Compound & Symmetry & Method & Result \\
\hline
rhombohedral UPa$_3$K$_4$Te$_8$ & #166 & r2SCAN+rVV10 & ΔE$_{hull}$ 8 meV/atom; cohesive energy 4.32 eV/atom; ρ 6.17 g/cc; energy of formation including the spin-orbit interaction -1.160 eV/atom \\
rhombohedral NpZn$_2$KCl$_8$ & #148 & r2SCAN+U & ΔE$_{hull}$ 60 meV/atom; ρ 3.41 g/cc \\
beta-RuP$_4$ & - & rVV10 & formation energy -0.42 eV/atom \\
monoclinic Ag$_2$KCs$_3$P$_2$ & #6 & SOGGA11 & m$_e$* 0.46 mₑ \\